r²SCAN+rVV10 run on SrGaSi (space group P-6m2) finished: unit-cell volume (Z = 1) = 70.82 Å³, volume per atom = 23.61 Å³
r2SCAN run on TiSi2O6 (space group C2/c) finished: conventional cell volume = 419.0 Å³, number of atoms in the cell = 36
r2SCAN run on Zr3Co2 (space group #12) finished: cell volume (Z = 4) = 359.0 Å³
r2SCAN run on LaMgPdCu (space group #160) finished: unit cell volume (hexagonal axes, Z = 3) = 258.1 Å³
MACE-MPA-0 (machine-learned potential) run on Co3RuSi8 (space group Pm-3m) finished: volume of the conventional unit cell (Z = 1) = 161.4 Å³
r2SCAN run on Ti2Co3Ir (space group #166) finished: volume of the conventional unit cell (hexagonal axes) = 231.2 Å³, number of formula units Z = 3
rVV10 run on Sn2MoS2Se4 (space group #164) (remark: doubtful: two programs disagree under rVV10) finished: conventional cell volume (9 atoms) = 221.9 Å³, volume per atom = 24.65 Å³
PBEsol run on Ga6PSb5 (space group #47) finished: unit cell volume (Z = 1) = 256.3 Å³
PET-OMat-S (machine-learned potential) run on CuMoO4-III (space group P-1) (remark: not the ground state) finished: cell volume (12 atoms) = 141.3 Å³
HSE06+D3 run on luberoite (Pt5Se4) finished: unit-cell volume (Z = 2) = 319.9 Å³, volume per atom = 17.77 Å³
r2SCAN run on Ni4InSn6 (space group #121) finished: conventional cell volume (22 atoms) = 429.2 Å³, volume per atom = 19.51 Å³
r²SCAN+rVV10 run on Rb2MgCl2I2 (space group #139) finished: unit-cell volume (14 atoms) = 461.9 Å³